PBEsol+DMFT predicts that BaCo₂SbAs (I4mm, #107) has a Sommerfeld coefficient γ of 17.385 mJ/(mol K²).
PBEsol+DMFT gives a (001)-cut slab of Pt₂NiCu₃ (about 11 Å thick (on the ordered crystal's own axes), with Ru for the outermost Cu) a Sommerfeld coefficient γ of 31.026 mJ/(mol K²).
PBEsol+DMFT predicts that Co₃Au₃Sn₂ (Pm, #6) has a Sommerfeld coefficient γ of 41.048 mJ/(mol K²).
PBEsol+DMFT predicts that Ir₂Pt₂Ni₃ (C2/m, #12) has a Sommerfeld coefficient γ of 40.425 mJ/(mol K²).
PBEsol+DMFT predicts that NbCo₆Ti₅ (Cmmm, #65) has a Sommerfeld coefficient γ of 77.16 mJ/(mol K²).
PBEsol+DMFT predicts that Ru₂ZnAl₃ (Cmmm, #65) has a Sommerfeld coefficient γ of 5.688 mJ/(mol K²).
PBEsol+DMFT gives HfCrN (P4/nmm, #129) a Sommerfeld coefficient γ of 5.325 mJ/(mol K²).
PBEsol+DMFT predicts that the (110) surface of CsFe2Se3 (Cmcm) (22.1 Å film) has a Sommerfeld coefficient γ of 20.142 mJ/(mol K²).
PBEsol+DMFT gives K₂Ni₄TeSe₃ (Amm2, #38) a Sommerfeld coefficient γ of 31.70 mJ/(mol K²).
PBEsol+DMFT gives SrPdAuSi₂ (I-4m2, #119) a Sommerfeld coefficient γ of 4.780 mJ/(mol K²).
PBEsol+DMFT predicts that palladium disulfide (PdS2) (Pnnm, #58) has a Sommerfeld coefficient γ of 4.308 mJ/(mol K²).
PBEsol+DMFT gives Sc₃CoRh₂Pt₆ (C2/m, #12) (-3.6% biaxial strain in the (001) plane) a Sommerfeld coefficient γ of 49.31 mJ/(mol K²).
PBEsol+DMFT predicts that Hf₇Rh₆ (R-3m, #166) has a Sommerfeld coefficient γ of 28.04 mJ/(mol K²).
PBEsol+DMFT gives ScTiSnN (P-6m2) a Sommerfeld coefficient γ of 5.376 mJ/(mol K²).
PBEsol+DMFT gives Sc4Ru (R-3m) a Sommerfeld coefficient γ of 13.340 mJ/(mol K²).
PBEsol+DMFT gives TiCo₅ (F-43m, #216) (+2.25% biaxial strain in the (001) plane) a Sommerfeld coefficient γ of 90.48 mJ/(mol K²).
PBEsol+DMFT gives ZrTaNb (P3m1) (-3.6% biaxial strain in the (0001) plane) a Sommerfeld coefficient γ of 8.832 mJ/(mol K²).
PBEsol+DMFT predicts that MoMnAs (P-43m) (-0.75% uniaxial strain along [110]) has a Sommerfeld coefficient γ of 2.229 mJ/(mol K²).
PBEsol+DMFT predicts that Mo₁₅Ru (Pm-3m, #221) has a Sommerfeld coefficient γ of 27.33 mJ/(mol K²).
PBEsol+DMFT gives BaCaNi (P2₁/m, #11) a Sommerfeld coefficient γ of 4.206 mJ/(mol K²).
PBEsol+DMFT gives dicobalt carbide (Co2C) (Pnnm, #58) a Sommerfeld coefficient γ of 9.558 mJ/(mol K²).
PBEsol+DMFT gives the (110) surface of CoPd2Al3 (P4/mmm) (6.2 Å film) a Sommerfeld coefficient γ of 11.514 mJ/(mol K²).
PBEsol+DMFT gives Mg3Ir2RhGa3 (P-62m) a Sommerfeld coefficient γ of 8.892 mJ/(mol K²).
PBEsol+DMFT predicts that the (001) surface plane of YCoAl₂ (Cmcm, #63) (3.5 Å film) has a Sommerfeld coefficient γ of 12.768 mJ/(mol K²).